First-principles data

r²SCAN+rVV10 shifted to the HSE06 gap run on Rb2Sr2US6 [C2/m] finished: theoretical onset–gap separation (E_onset − E_gap) = 0.38 eV, optical absorption edge at 10 μm⁻¹ (direct transitions only) = 2.93 eV, direct contribution to the absorption coefficient at 589 nm = 0.00 per μm, limiting efficiency of a 0.5-micrometre-thick solar cell based on the direct absorption spectrum = 7.2 %
r²SCAN+U shifted to the HSE06 gap run on Ba2AlMoO6 [C2/m] finished: theoretical onset–gap separation (E_onset − E_gap) = 0.22 eV, optical absorption edge at 10 μm⁻¹ (direct transitions only) = 3.32 eV, direct contribution to the absorption coefficient at 589 nm = 0.098 per μm, limiting efficiency of a 0.5-micrometre-thick solar cell based on the direct absorption spectrum = 12.8 %
r²SCAN shifted to the HSE06 gap run on Na4CuPd3O8 [C2/m, monoclinic] finished: theoretical onset–gap separation (E_onset − E_gap) = 0.37 eV, optical absorption edge at 10 μm⁻¹ (direct transitions only) = 2.91 eV, direct contribution to the absorption coefficient at 589 nm = 0.00 per μm, limiting efficiency of a 0.5-micrometre-thick solar cell based on the direct absorption spectrum = 8.9 %
r²SCAN shifted to the HSE06 gap run on Ba2Mg12Si7 [P-3, trigonal] finished: theoretical onset–gap separation (E_onset − E_gap) = 0.20 eV, optical absorption edge at 10 μm⁻¹ (direct transitions only) = 1.43 eV, direct contribution to the absorption coefficient at 589 nm = 51 per μm, limiting efficiency of a 0.5-micrometre-thick solar cell based on the direct absorption spectrum = 10.8 %
r²SCAN shifted to the HSE06 gap run on Pr2Cu2O2TeSe [P4mm] (remark: 4f levels left out) finished: theoretical onset–gap separation (E_onset − E_gap) = 0.39 eV, optical absorption edge at 10 μm⁻¹ (direct transitions only) = 3.27 eV, direct contribution to the absorption coefficient at 589 nm = 0.00 per μm, limiting efficiency of a 0.5-micrometre-thick solar cell based on the direct absorption spectrum = 12.5 %
r²SCAN+U+rVV10 shifted to the HSE06 gap run on LaFe2Br8 [Cm, monoclinic] finished: theoretical onset–gap separation (E_onset − E_gap) = 0.06 eV, optical absorption edge at 10 μm⁻¹ (direct transitions only) = 2.89 eV, direct contribution to the absorption coefficient at 589 nm = 2.3 per μm, limiting efficiency of a 0.5-micrometre-thick solar cell based on the direct absorption spectrum = 22.5 %
r²SCAN+rVV10 shifted to the HSE06 gap run on C32H30Si2 [P-1, triclinic] finished: theoretical onset–gap separation (E_onset − E_gap) = 0.10 eV, direct contribution to the absorption coefficient at 589 nm = 0.39 per μm, limiting efficiency of a 0.5-micrometre-thick solar cell based on the direct absorption spectrum = 19.7 %
r²SCAN+rVV10 shifted to the HSE06 gap run on LiGdTe2 [R-3m, rhombohedral] finished: theoretical onset–gap separation (E_onset − E_gap) = 0.61 eV, optical absorption edge at 10 μm⁻¹ (direct transitions only) = 2.67 eV, direct contribution to the absorption coefficient at 589 nm = 0.95 per μm, limiting efficiency of a 0.5-micrometre-thick solar cell based on the direct absorption spectrum = 15.3 %
r²SCAN shifted to the HSE06 gap run on K3Np2O5F2 [I4/mmm, tetragonal] finished: theoretical onset–gap separation (E_onset − E_gap) = 0.07 eV, optical absorption edge at 10 μm⁻¹ (direct transitions only) = 2.74 eV, direct contribution to the absorption coefficient at 589 nm = 0.00 per μm, limiting efficiency of a 0.5-micrometre-thick solar cell based on the direct absorption spectrum = 8.9 %
r²SCAN shifted to the HSE06 gap run on Li3AgPu2Se6 [C2/m, monoclinic] finished: theoretical onset–gap separation (E_onset − E_gap) = 0.21 eV, optical absorption edge at 10 μm⁻¹ (direct transitions only) = 1.06 eV, direct contribution to the absorption coefficient at 589 nm = 15 per μm, limiting efficiency of a 0.5-micrometre-thick solar cell based on the direct absorption spectrum = 22.2 %
r²SCAN+U shifted to the HSE06 gap run on Rb2BiCo3F12 [C2/m, monoclinic] finished: theoretical onset–gap separation (E_onset − E_gap) = 0.78 eV, optical absorption edge at 10 μm⁻¹ (direct transitions only) = 2.88 eV, direct contribution to the absorption coefficient at 589 nm = 0.00 per μm, limiting efficiency of a 0.5-micrometre-thick solar cell based on the direct absorption spectrum = 9.5 %
r²SCAN+rVV10 shifted to the HSE06 gap run on Cs4Re6(CN)4S9 [P-1, triclinic] finished: theoretical onset–gap separation (E_onset − E_gap) = 0.12 eV, optical absorption edge at 10 μm⁻¹ (direct transitions only) = 2.38 eV, direct contribution to the absorption coefficient at 589 nm = 0.00 per μm, limiting efficiency of a 0.5-micrometre-thick solar cell based on the direct absorption spectrum = 15.4 %
r²SCAN+U shifted to the HSE06 gap run on MnWO4 [P2_1/c, monoclinic] finished: theoretical onset–gap separation (E_onset − E_gap) = 0.63 eV, optical absorption edge at 10 μm⁻¹ (direct transitions only) = 2.56 eV, direct contribution to the absorption coefficient at 589 nm = 2.1 per μm, limiting efficiency of a 0.5-micrometre-thick solar cell based on the direct absorption spectrum = 18.5 %
r²SCAN+rVV10 shifted to the HSE06 gap run on HoYAg2Te4 [Cmm2, orthorhombic] (remark: 4f levels left out) finished: theoretical onset–gap separation (E_onset − E_gap) = 0.52 eV, optical absorption edge at 10 μm⁻¹ (direct transitions only) = 2.54 eV, direct contribution to the absorption coefficient at 589 nm = 2.6 per μm, limiting efficiency of a 0.5-micrometre-thick solar cell based on the direct absorption spectrum = 18.8 %
r²SCAN+U+rVV10 shifted to the HSE06 gap run on CaInVCl6 [P312] finished: theoretical onset–gap separation (E_onset − E_gap) = 0.06 eV, optical absorption edge at 10 μm⁻¹ (direct transitions only) = 3.45 eV, direct contribution to the absorption coefficient at 589 nm = 2.7 per μm, limiting efficiency of a 0.5-micrometre-thick solar cell based on the direct absorption spectrum = 17.1 %
r²SCAN shifted to the HSE06 gap run on Sr6MgRu2O12 [C2/m, monoclinic] finished: theoretical onset–gap separation (E_onset − E_gap) = 0.06 eV, optical absorption edge at 10 μm⁻¹ (direct transitions only) = 2.72 eV, direct contribution to the absorption coefficient at 589 nm = 0.00 per μm, limiting efficiency of a 0.5-micrometre-thick solar cell based on the direct absorption spectrum = 9.6 %
r²SCAN shifted to the HSE06 gap run on EuMnOSe [Cmc2_1, orthorhombic] finished: theoretical onset–gap separation (E_onset − E_gap) = 0.01 eV, optical absorption edge at 10 μm⁻¹ (direct transitions only) = 1.95 eV, direct contribution to the absorption coefficient at 589 nm = 20 per μm, limiting efficiency of a 0.5-micrometre-thick solar cell based on the direct absorption spectrum = 25.4 %
r²SCAN shifted to the HSE06 gap run on Rb2Pb2TeO6 [C2/m, monoclinic] finished: theoretical onset–gap separation (E_onset − E_gap) = 1.10 eV, optical absorption edge at 10 μm⁻¹ (direct transitions only) = 3.92 eV, direct contribution to the absorption coefficient at 589 nm = 0.00 per μm, limiting efficiency of a 0.5-micrometre-thick solar cell based on the direct absorption spectrum = 0.6 %
r²SCAN shifted to the HSE06 gap run on AgGa5Se4S4 [P-42m, tetragonal] finished: theoretical onset–gap separation (E_onset − E_gap) = 0.44 eV, optical absorption edge at 10 μm⁻¹ (direct transitions only) = 3.60 eV, direct contribution to the absorption coefficient at 589 nm = 2.0 per μm, limiting efficiency of a 0.5-micrometre-thick solar cell based on the direct absorption spectrum = 17.0 %
r²SCAN shifted to the HSE06 gap run on Na2MnRh2Se6 [C2/m, monoclinic] finished: theoretical onset–gap separation (E_onset − E_gap) = 0.09 eV, optical absorption edge at 10 μm⁻¹ (direct transitions only) = 1.06 eV, direct contribution to the absorption coefficient at 589 nm = 33 per μm, limiting efficiency of a 0.5-micrometre-thick solar cell based on the direct absorption spectrum = 23.2 %
r²SCAN shifted to the HSE06 gap run on TiIrO4 [Pc, monoclinic] finished: theoretical onset–gap separation (E_onset − E_gap) = 0.09 eV, optical absorption edge at 10 μm⁻¹ (direct transitions only) = 1.19 eV, direct contribution to the absorption coefficient at 589 nm = 39 per μm, limiting efficiency of a 0.5-micrometre-thick solar cell based on the direct absorption spectrum = 29.8 %
r²SCAN shifted to the HSE06 gap run on Mg2PBr [R-3m, rhombohedral] finished: theoretical onset–gap separation (E_onset − E_gap) = 0.88 eV, optical absorption edge at 10 μm⁻¹ (direct transitions only) = 3.65 eV, direct contribution to the absorption coefficient at 589 nm = 0.00 per μm, limiting efficiency of a 0.5-micrometre-thick solar cell based on the direct absorption spectrum = 7.3 %
r²SCAN+rVV10 shifted to the HSE06 gap run on Cs5PTe [P4/mmm] finished: theoretical onset–gap separation (E_onset − E_gap) = 0.68 eV, optical absorption edge at 10 μm⁻¹ (direct transitions only) = 2.14 eV, direct contribution to the absorption coefficient at 589 nm = 6.0 per μm, limiting efficiency of a 0.5-micrometre-thick solar cell based on the direct absorption spectrum = 12.9 %
r²SCAN+rVV10 shifted to the HSE06 gap run on La2Se3 [Pnma, orthorhombic] finished: theoretical onset–gap separation (E_onset − E_gap) = 0.70 eV, optical absorption edge at 10 μm⁻¹ (direct transitions only) = 2.69 eV, direct contribution to the absorption coefficient at 589 nm = 4.2 per μm, limiting efficiency of a 0.5-micrometre-thick solar cell based on the direct absorption spectrum = 16.2 %